Computed values

Crystal & Symmetry & Theory & Remark & Bulk modulus divided by modulus of rigidity & Longitudinal speed of sound [km s⁻¹] & v$_t$ [km s⁻¹] & Average acoustic velocity [km s⁻¹] & Θ$_D$ [K] & κ$_L$,min [W m-1 K-1] \\
\hline
Ni5Rh2Ir & I4/mmm & DFT-r2SCAN & metallic, and in good metals electrons carry most of the heat & 2.14 & 5.62 & 3.02 & 3.37 & 437 & 1.2 \\
C$_{12}$H$_{10}$O$_{16}$Tb$_2$ & No. 2 & r²SCAN+rVV10 & - & 2.09 & 5.09 & 2.75 & 3.07 & 426 & 1.3 \\
CrUO$_4$ & No. 60 & r²SCAN+U & - & 2.64 & 6.05 & 3.03 & 3.40 & 440 & 1.3 \\
Ba$_3$Bi & No. 11 & r²SCAN+rVV10 & metallic, and in good metals electrons carry most of the heat & 1.67 & 2.31 & 1.33 & 1.48 & 118 & 0.20 \\
NaZnSb & No. 129 & DFT-r2SCAN & - & 2.29 & 3.37 & 1.77 & 1.98 & 204 & 0.46 \\
AgB$_4$O$_6$F & No. 5 & DFT-r2SCAN & - & 2.05 & 4.55 & 2.47 & 2.76 & 363 & 1.0 \\
RhPd2Cu & P4/mmm & DFT-r2SCAN & metallic, and in good metals electrons carry most of the heat & 2.43 & 5.15 & 2.65 & 2.97 & 368 & 1.0 \\
Hf$_5$Zr$_2$N$_2$ & No. 12 & DFT-r2SCAN & metallic, and in good metals electrons carry most of the heat & 2.36 & 4.46 & 2.32 & 2.60 & 294 & 0.73 \\
Ca$_3$GeN$_3$ & No. 148 & DFT-r2SCAN & - & 1.46 & 6.74 & 4.04 & 4.47 & 526 & 1.3 \\
ErTaO4 & C2/c & DFT-r2SCAN & - & 2.15 & 5.43 & 2.91 & 3.25 & 423 & 1.2 \\
Zr$_4$CuC$_2$N & No. 166 & DFT-r2SCAN & metallic, and in good metals electrons carry most of the heat & 1.63 & 6.97 & 4.05 & 4.50 & 553 & 1.4 \\
Sr3CoRu2O9 & P-3m1 & r²SCAN+U & - & 2.01 & 6.63 & 3.63 & 4.04 & 523 & 1.5 \\
YScPd$_2$Al$_4$ & No. 38 & DFT-r2SCAN & metallic, and in good metals electrons carry most of the heat & 1.85 & 5.90 & 3.31 & 3.68 & 417 & 1.0 \\
ScHf$_2$Zr$_3$ & No. 189 & DFT-r2SCAN & metallic, and in good metals electrons carry most of the heat & 1.79 & 4.47 & 2.53 & 2.81 & 294 & 0.65 \\
PtIn$_6$Ge$_2$O$_9$ & No. 225 & DFT-r2SCAN & - & 2.48 & 5.33 & 2.73 & 3.06 & 375 & 1.0 \\
Tl2UTe2O8 & P-1 & DFT-r2SCAN & - & 1.43 & 2.37 & 1.43 & 1.58 & 177 & 0.41 \\
Rb$_2$IrF$_6$ & No. 164 & DFT-r2SCAN & - & 2.21 & 2.97 & 1.58 & 1.76 & 207 & 0.53 \\
C$_7$H$_5$N$_3$O$_2$ & No. 2 & r²SCAN+rVV10 & - & 2.17 & 3.93 & 2.10 & 2.35 & 325 & 0.98 \\
La3Ag2In4 & C2/m & DFT-r2SCAN & metallic, and in good metals electrons carry most of the heat & 1.73 & 3.76 & 2.15 & 2.39 & 236 & 0.50 \\
La3SbAsO & P21/m & r²SCAN+rVV10 & metallic, and in good metals electrons carry most of the heat & 1.65 & 4.16 & 2.41 & 2.67 & 257 & 0.52 \\
Sm$_4$Mg$_3$Co$_2$ & No. 10 & DFT-r2SCAN & metallic, and in good metals electrons carry most of the heat & 1.99 & 3.54 & 1.94 & 2.16 & 220 & 0.48 \\
CrMnP2 & Pmn21 & DFT-r2SCAN & metallic, and in good metals electrons carry most of the heat & 0.90 & 5.95 & 3.98 & 4.35 & 538 & 1.3 \\
Ta3S2 & I4/mmm & r²SCAN+rVV10 & metallic, and in good metals electrons carry most of the heat & 1.28 & 3.78 & 2.34 & 2.58 & 297 & 0.70 \\
Pt$_6$Cu$_5$Al & No. 65 & DFT-r2SCAN & metallic, and in good metals electrons carry most of the heat & 3.07 & 4.46 & 2.13 & 2.39 & 299 & 0.85 \\